First-principles data

- orthorhombic NbW3 (space group Ama2, No. 40): GGA-PBEsol unit-cell volume 260.5 Å³, number of atoms in the cell 16, volume per atom 16.28 Å³